{"formula": "γ-MoC", "sg": "P6̄m2, #187", "xc": "DFT (LDA)", "unit cell volume (Z = 1) [Å³]": 20.09}
{"formula": "PtPdAu6", "sg": "P4/mmm", "xc": "EAM (force field)", "conventional cell volume [Å³]": 131.3, "number of formula units Z": 1, "volume per atom [Å³]": 16.41}
{"formula": "Ti₃Ge", "sg": "Pm3̄n, #223", "xc": "DFT (PBEsol)", "unit-cell volume (8 atoms) [Å³]": 124.0, "volume per atom [Å³]": 15.50}
{"formula": "matlockite PbFCl", "xc": "PET-OMat-S (machine-learned potential)", "volume of the unit cell (6 atoms) [Å³]": 126.7}
{"formula": "Sc4Te3S4", "sg": "C2/m", "xc": "PET-OMat-S (machine-learned potential)", "unit-cell volume (Z = 2) [Å³]": 526.9}
{"formula": "GaAlN₂", "sg": "P3m1, #156", "xc": "DFT (PBEsol)", "volume of the unit cell [Å³]": 43.76, "number of formula units Z": 1}
{"formula": "Ba₃FeTiN₄", "sg": "P4/nmm, #129", "xc": "DFT (r2SCAN)", "unit-cell volume [Å³]": 343.3, "number of atoms in the cell": 18}
{"formula": "In2Ga2Sb3As", "sg": "C2", "xc": "DFT (PBEsol)", "conventional cell volume [Å³]": 476.7, "number of formula units Z": 2}
{"formula": "V₂CB", "sg": "P4/mmm, #123", "xc": "DFT (PBE)", "volume of the conventional unit cell (Z = 1) [Å³]": 37.65}
{"formula": "CsS", "sg": "Immm, #71", "xc": "SCAN+rVV10", "cell volume V [Å³]": 333.6, "number of atoms in the cell": 8}
{"formula": "GaN", "sg": "P6̄m2, #187", "xc": "vdW-DF3-opt2", "volume of the conventional unit cell [Å³]": 53.63, "number of formula units Z": 2}
{"formula": "C49 ZrSi₂", "xc": "DFT (r2SCAN)", "unit cell volume (Z = 4) [Å³]": 201.0, "volume per atom [Å³]": 16.75}
{"formula": "Rb₂TlScCl₆", "sg": "Fm3̄m, #225", "xc": "DFT (PBE)", "cell volume (Z = 4) [Å³]": 1374}
{"formula": "MgHf₁₅Si₁₆", "sg": "Cm, #8", "xc": "DFT (r2SCAN)", "cell volume V [Å³]": 1086, "number of formula units Z": 2}
{"formula": "CrSe2", "sg": "P-3m1", "xc": "r2SCAN+rVV10", "conventional cell volume [Å³]": 60.78, "number of atoms in the cell": 3}
{"formula": "Ca2Mg3Zn4", "sg": "C2/m", "xc": "DFT (r2SCAN)", "cell volume V [Å³]": 395.5, "number of atoms in the cell": 18}
{"formula": "LuScHfC₂", "sg": "Imm2, #44", "xc": "DFT (PBEsol)", "unit cell volume [Å³]": 156.1, "number of formula units Z": 2}
{"formula": "Li₅BN₄", "sg": "P4/mmm, #123", "xc": "DFT (r2SCAN)", "unit cell volume (10 atoms) [Å³]": 104.6}
{"formula": "Ti₄Nb₄Mo₄CoCu₃", "sg": "P4̄3m, #215", "xc": "DFT (PBEsol)", "unit-cell volume [Å³]": 240.3, "number of atoms in the cell": 16}
{"formula": "YReOs", "sg": "P3m1, #156", "xc": "DFT (r2SCAN)", "volume of the unit cell [Å³]": 218.5, "number of formula units Z": 4, "volume per atom [Å³]": 18.21}
{"formula": "YFe₄B₄", "sg": "P4₂/n, #86", "xc": "DFT (r2SCAN)", "unit cell volume [Å³]": 189.2, "number of atoms in the cell": 18}
{"formula": "Zr2SSeTe2", "sg": "P3m1", "xc": "DFT (LDA)", "conventional cell volume [Å³]": 154.2, "number of formula units Z": 1, "volume per atom [Å³]": 25.69}
{"formula": "ordered Al₀.₆In₀.₄As₀.₄Sb₀.₆", "sg": "Cm, #8", "xc": "DFT (PBEsol)", "volume of the conventional unit cell (20 atoms) [Å³]": 574.1}
{"formula": "BaPd₂Au₄", "sg": "I4/mmm, #139", "xc": "DFT (PBEsol)", "unit-cell volume (Z = 2) [Å³]": 269.0}
{"formula": "TiTa₅Fe₆", "sg": "Immm, #71", "xc": "DFT (r2SCAN)", "volume of the unit cell (24 atoms) [Å³]": 340.1}
{"formula": "γ′-NiFe₃N", "xc": "MACE-MPA-0 (machine-learned potential)", "unit cell volume (Z = 1) [Å³]": 52.64}
{"formula": "ZrCo₂Si₂", "sg": "I4/mmm, #139", "xc": "DFT (r2SCAN)", "volume of the unit cell [Å³]": 132.8, "number of atoms in the cell": 10}
{"formula": "FrCsAt₂", "sg": "P4/mmm, #123", "xc": "r2SCAN+rVV10+SOC", "cell volume [Å³]": 205.4, "number of formula units Z": 1}
{"formula": "ZnScGaO₄", "sg": "P4₁22, #91", "xc": "DFT (r2SCAN)", "conventional cell volume [Å³]": 310.0, "number of atoms in the cell": 28}
{"formula": "NiIn₂O₄", "sg": "Imma, #74", "xc": "hybrid DFT (HSE06)", "cell volume (Z = 4) [Å³]": 346.9, "volume per atom [Å³]": 12.39}
{"formula": "Hf₂MoB₂", "sg": "Cmmm, #65", "xc": "DFT (r2SCAN)", "volume of the conventional unit cell [Å³]": 133.6, "number of formula units Z": 2}
{"formula": "9R-BaRuO₃", "sg": "R3̄m, #166", "xc": "DFT (PBE)", "unit cell volume (hexagonal axes) [Å³]": 634.0, "number of atoms in the cell": 45, "volume per atom [Å³]": 14.09}